{"formula": "BN", "sg": "Fmm2", "xc": "DFT-LDA", "calculated band-gap energy [eV]": 3.24, "experiment": "BN (phase not stated): band gap = 5.8 eV (298 K)"}
{"formula": "MgK2F4", "sg": "I4/mmm", "xc": "HSE06 hybrid DFT", "calculated band-gap energy [eV]": 8.95}
{"formula": "cubic K3Sb", "sg": "Fm-3m", "case": "on the lattice of K3Bi", "xc": "HSE06 hybrid DFT", "calculated band-gap energy [eV]": 1.27, "experiment": "K3Sb (cubic, Fm-3m): band gap = 1.4 eV (p-type photocathode)"}
{"formula": "RbSn", "sg": "P42/nnm", "xc": "HSE06 hybrid DFT", "calculated band-gap energy [eV]": 0.78}
{"formula": "ScMoO4", "sg": "C2/m", "xc": "HSE06 hybrid DFT", "calculated band-gap energy [eV]": 1.82}
{"formula": "PdCs2I4Br2", "sg": "I4/mmm", "xc": "HSE06 hybrid DFT", "calculated band-gap energy [eV]": 0.55}
{"formula": "Sn2CaN2", "sg": "P-3m1", "xc": "DD-RSH-CAM with spin-orbit coupling", "calculated band-gap energy [eV]": 2.16}
{"formula": "ordered RbBr0.5I0.5", "sg": "P4/mmm", "xc": "GW (G₀W₀@LDA)", "calculated band-gap energy [eV]": 6.10}